* FeNiSb$_{2}$Zr$_{2}$ in R3m: DFT (r2SCAN) highest polar longitudinal frequency 302 cm-1
* As$_{4}$Fe$_{4}$Ti$_{3}$ in Pm: DFT (r2SCAN) largest spin moment within a sphere 2.57 μB
* Ba$_{2}$MnO$_{7}$Si$_{2}$ in P4$_{2}$/mnm: r²SCAN+U shifted to the HSE06 gap onset of direct absorption at 1 per μm 5.30 eV, theoretical onset above band gap 0.74 eV, onset of direct absorption at 10 per μm 6.83 eV, direct absorption at 589 nm 0.00 per μm, efficiency of an ideal solar cell 0.5 μm thick by direct absorption 0.0 %
* CsH$_{3}$Ni in P6$_{3}$/mmc: DFT (r2SCAN) energy above hull 0.0 meV/atom, cohesive energy 2.73 eV/atom, density 4.17 g/cm³
* TiAgAl2 in P4/mmm: DFT (r2SCAN) interband ε2 (3 eV) 13, interband ε2 (5 eV) 12
* Pt (111)/HfO$_{2}$ (210) (polar orthorhombic hafnia structure) stack: r²SCAN+rVV10 with HSE06 band edges electron barrier 3.47 eV; vs experiment: Pt on HfO2: Schottky barrier for electrons = 3.3 eV (film, from band gap minus valence band offset, XPS)
* tetrarooseveltite (bismuth arsenate), under biaxial strain of -1.5% in the (110) plane: DFT (LDA) energy relative to the unstrained cell 3.711 meV/atom, mean in-plane stress, positive in tension -3.187 GPa
* Au$_{2}$Ga$_{2}$LaSc in P$\bar{3}$m1: DFT (r2SCAN) reflectance (450 nm) 51 %, reflectance (550 nm) 49 %, reflectance (633 nm) 49 %, reflectance (650 nm) 48 %
* Ca2WMoO6 in P21/c: r²SCAN+U bulk modulus 175 GPa
* Ge$_{2}$IrSm in Immm: DFT (r2SCAN) states at the Fermi level 0.31 per eV per atom
* Cd$_{2}$In$_{2}$IrLi$_{2}$Pt in P$\bar{4}$m2: DFT (r2SCAN) permittivity at 633 nm (ε1) -7.9, permittivity at 633 nm (ε2) 7.2
* Tl3Pb2US6 in C2/m: hybrid DFT (HSE06) theoretical least direct gap 2.36 eV